Simulation summary

CsRbK₂OI₂ (space group I4mm) by PBEsol -> lowest q = 0 optical phonon frequency ν_opt (minus sign if imaginary) 33.78 cm-1, mean clamped-ion dielectric constant 3.115, static refractive index n(0) averaged over directions 1.765
ordered ZnIn₀.₅Al₁.₅O₄ (space group R3̄m) by PBEsol -> lowest q = 0 optical phonon frequency ν_opt (minus sign if imaginary) 134.3 cm-1, mean clamped-ion dielectric constant 3.814, mean κ_lat (T = 300 K) 18.07 W m⁻¹ K⁻¹, 300 K lattice thermal conductivity (LTC) transverse to the c axis 16.38 W m⁻¹ K⁻¹, lattice thermal conductivity in the c direction at 300 K 21.44 W m⁻¹ K⁻¹, isotropic average of the lattice thermal conductivity tensor at 300 K in the absence of isotopic disorder 18.29 W m⁻¹ K⁻¹
MgCuF4 (space group P21/c), on the lattice of MgAgF4 by HSE06 -> lowest q = 0 optical phonon frequency ν_opt (minus sign if imaginary) 93.99 cm-1
Pb₂SnS₂Te (space group P3̄m1) by r2SCAN -> lowest q = 0 optical phonon frequency ν_opt (minus sign if imaginary) -62.10 cm-1